DFT results

Q: What does SevenNet-0 (machine-learned potential) give for Ag9Au [P4/m, no. 83]?
A: The polycrystalline shear modulus in the Voigt-Reuss-Hill approximation is 15.07 GPa, the VRH Young's modulus is 42.93 GPa, the second-order elastic constant C11 is 111.4 GPa, the second-order elastic constant C12 is 84.54 GPa, the second-order elastic constant C13 is 87.57 GPa and the second-order elastic constant C33 is 108.4 GPa.

Q: What does SevenNet-l3i5 (machine-learned potential) give for Y2Ni4InSi3 [P-4m2, no. 115]?
A: The polycrystalline shear modulus in the Voigt-Reuss-Hill approximation is 40.02 GPa, the VRH Young's modulus is 109.0 GPa, the second-order elastic constant C11 is 179.3 GPa, the second-order elastic constant C12 is 102.0 GPa, the second-order elastic constant C13 is 112.1 GPa and the second-order elastic constant C33 is 170.7 GPa.

Task: estimate the SevenNet-0 (machine-learned potential) result for BaZn2GeAl [I4mm, no. 107] (remark: doubtful: it relaxed to a cell whose proportions differ from the given one's by over 8%).
Answer: polycrystalline shear modulus in the Voigt-Reuss-Hill approximation 12.95 GPa, VRH Young's modulus 35.28 GPa, second-order elastic constant C11 59.90 GPa, second-order elastic constant C12 26.53 GPa, second-order elastic constant C13 36.94 GPa and second-order elastic constant C33 69.12 GPa

Q: What does PET-OMat-S (machine-learned potential) give for HfPdGe [P-6m2, no. 187]?
A: The polycrystalline shear modulus in the Voigt-Reuss-Hill approximation is 66.82 GPa, the VRH Young's modulus is 173.1 GPa, the second-order elastic constant C11 is 261.5 GPa, the second-order elastic constant C12 is 121.4 GPa, the second-order elastic constant C13 is 82.10 GPa and the second-order elastic constant C33 is 197.7 GPa.

Task: estimate the rVV10 result for C8H14O6Se2 [P-1, no. 2].
Answer: polycrystalline shear modulus in the Voigt-Reuss-Hill approximation 6.96 GPa, VRH Young's modulus 18.49 GPa and Poisson's ratio (Hill) 0.328

Task: estimate the PET-MAD-S 1.6 (machine-learned potential) result for W4Cu3 [P6/mmm, no. 191].
Answer: polycrystalline shear modulus in the Voigt-Reuss-Hill approximation 82.08 GPa, VRH Young's modulus 219.7 GPa, second-order elastic constant C11 387.4 GPa, second-order elastic constant C12 187.0 GPa, second-order elastic constant C13 99.64 GPa and second-order elastic constant C33 489.9 GPa

Task: estimate the DFT (PBEsol) result for ScGaF6 [Fm-3m, no. 225].
Answer: polycrystalline shear modulus in the Voigt-Reuss-Hill approximation 49.27 GPa, VRH Young's modulus 128.1 GPa, second-order elastic constant C11 266.1 GPa, second-order elastic constant C12 27.50 GPa and second-order elastic constant C44 24.60 GPa

Q: What does r2SCAN meta-GGA give for RbBaAs [P-62m] (on the lattice of KBaAs)?
A: The polycrystalline shear modulus in the Voigt-Reuss-Hill approximation is 10.83 GPa, the VRH Young's modulus is 29.24 GPa, the second-order elastic constant C11 is 46.56 GPa, the second-order elastic constant C12 is 30.68 GPa and the second-order elastic constant C13 is 20.86 GPa.

Q: What does r2SCAN meta-GGA give for HgZnTe2 [P63mc]?
A: The polycrystalline shear modulus in the Voigt-Reuss-Hill approximation is 18.22 GPa, the VRH Young's modulus is 48.00 GPa, the second-order elastic constant C11 is 67.34 GPa, the second-order elastic constant C12 is 32.85 GPa and the second-order elastic constant C13 is 27.62 GPa.

Q: What does EAM (force field) give for Ag5Au2 [I4/mmm, no. 139]?
A: The polycrystalline shear modulus in the Voigt-Reuss-Hill approximation is 30.30 GPa, the VRH Young's modulus is 83.33 GPa, the second-order elastic constant C11 is 165.2 GPa, the second-order elastic constant C12 is 71.26 GPa, the second-order elastic constant C13 is 100.1 GPa and the second-order elastic constant C33 is 129.7 GPa.

Q: What does SevenNet-l3i5 (machine-learned potential) give for Mn4Fe2PbSn [P-4m2, no. 115] (remark: not the ground state; doubtful: it relaxed to a cell whose proportions differ from the given one's by over 8%)?
A: The polycrystalline shear modulus in the Voigt-Reuss-Hill approximation is 52.64 GPa, the VRH Young's modulus is 135.4 GPa, the second-order elastic constant C11 is 140.0 GPa, the second-order elastic constant C12 is 99.47 GPa, the second-order elastic constant C13 is 77.55 GPa and the second-order elastic constant C33 is 160.0 GPa.

Task: estimate the r2SCAN meta-GGA result for Na2InGaS4 [I-4].
Answer: polycrystalline shear modulus in the Voigt-Reuss-Hill approximation 11.50 GPa, VRH Young's modulus 31.02 GPa, second-order elastic constant C11 71.22 GPa, second-order elastic constant C12 29.13 GPa, second-order elastic constant C13 32.19 GPa and second-order elastic constant C33 29.25 GPa